Simulation summary

Crystal	Symmetry	System	Theory	Remark	Result
Ag5Pt4Ni	Pmmm	-	PBEsol+DMFT	-	largest screened d-shell local moment in the paramagnetic phase 0.721 Bohr magnetons; largest equal-time local magnetic moment of any d shell 1.031 Bohr magnetons
Ti2AgAl3	R-3m	-	PBEsol+DMFT	-	largest screened d-shell local moment in the paramagnetic phase 0.412 Bohr magnetons; largest equal-time local magnetic moment of any d shell 1.698 Bohr magnetons
NbS2	R-3m	-	PBEsol+DMFT	-	largest screened d-shell local moment in the paramagnetic phase 0.161 Bohr magnetons; largest equal-time local magnetic moment of any d shell 1.675 Bohr magnetons; m*/m_band 1.117
Ti3Cu4In	P4/mmm	Zn on the In site (Zn_In), sublattice concentration 1/4	PBEsol+DMFT	-	largest screened d-shell local moment in the paramagnetic phase 0.710 Bohr magnetons; largest equal-time local magnetic moment of any d shell 1.752 Bohr magnetons
L10 VIr	-	Ni on the vanadium site (Ni_V), sublattice concentration 1/16	PBEsol+DMFT	-	largest screened d-shell local moment in the paramagnetic phase 0.695 Bohr magnetons; largest equal-time local magnetic moment of any d shell 1.914 Bohr magnetons
TaMo	P4mm	-	PBEsol+DMFT	-	largest screened d-shell local moment in the paramagnetic phase 0.099 Bohr magnetons; largest equal-time local magnetic moment of any d shell 1.746 Bohr magnetons
VFe2Ni2	C2/m	-	PBEsol+DMFT	not the ground state	largest screened d-shell local moment in the paramagnetic phase 0.973 Bohr magnetons; largest equal-time local magnetic moment of any d shell 2.038 Bohr magnetons; m*/m_band 1.978
W3Pt6Co2Cu	Cmmm	-	PBEsol+DMFT	-	largest screened d-shell local moment in the paramagnetic phase 1.795 Bohr magnetons; largest equal-time local magnetic moment of any d shell 1.947 Bohr magnetons
4H-BaRuO3	-	Cs on the Ba site (Cs_Ba) (site 1 of 2), sublattice concentration 1/8	PBEsol+DMFT	doubtful: the run may have ended in a false, metastable or unconverged electronic or spin state	largest screened d-shell local moment in the paramagnetic phase 1.057 Bohr magnetons; largest equal-time local magnetic moment of any d shell 1.879 Bohr magnetons
MnGe3S2Te2	R-3m	-	PBEsol+DMFT	-	largest screened d-shell local moment in the paramagnetic phase 4.794 Bohr magnetons; largest equal-time local magnetic moment of any d shell 4.816 Bohr magnetons
Rh3Pt	I4/mmm	-	PBEsol+DMFT	-	largest screened d-shell local moment in the paramagnetic phase 0.160 Bohr magnetons; largest equal-time local magnetic moment of any d shell 1.318 Bohr magnetons; m*/m_band 1.202
NiSi2P3	Imm2	-	PBEsol+DMFT	-	largest screened d-shell local moment in the paramagnetic phase 0.089 Bohr magnetons; largest equal-time local magnetic moment of any d shell 0.982 Bohr magnetons; m*/m_band 1.254
B2 TiCo	-	[001], [110] shear strain component = +2.25%	PBEsol+DMFT	-	largest screened d-shell local moment in the paramagnetic phase 0.491 Bohr magnetons; largest equal-time local magnetic moment of any d shell 1.626 Bohr magnetons; m*/m_band 1.707
SrNiAgSi2	F222	-	PBEsol+DMFT	-	largest screened d-shell local moment in the paramagnetic phase 0.112 Bohr magnetons; largest equal-time local magnetic moment of any d shell 0.982 Bohr magnetons; m*/m_band 1.217
Sc2VPd3	P2/m	-	PBEsol+DMFT	-	largest screened d-shell local moment in the paramagnetic phase 3.255 Bohr magnetons; largest equal-time local magnetic moment of any d shell 3.456 Bohr magnetons
PdNi5	P-3m1	(10-10) slab, 4.4-Å-thick slab	PBEsol+DMFT	-	largest screened d-shell local moment in the paramagnetic phase 0.876 Bohr magnetons; largest equal-time local magnetic moment of any d shell 1.045 Bohr magnetons